Calculated properties

r2SCAN+DMFT at 600 K predicts that Al3NiO5 (Pmmm, #47) (double counting: following, bands: r2scan, kelvin: 600) has a DMFT fractional weight of one magnetic ion species in the states at the poorer gap edge of 86 %.